Ge3CO8 (space group C2) by PBEsol -> volume of the unit cell 294.6 Å³, number of atoms in the cell 24
trigonal Ag$_{2}$Pd$_{3}$Mg (space group P$\bar{3}$m1) by EAM (force field) -> volume of the unit cell (6 atoms) 100.1 Å³
tetragonal CuAgTeO$_{4}$ (space group I$\bar{4}$) by rVV10 -> volume of the unit cell (14 atoms) 215.7 Å³
tetragonal Mg$_{2}$PbH$_{6}$ (space group P4/mmm) by vdW-DF-C09 -> volume of the unit cell 115.7 Å³, number of atoms in the cell 9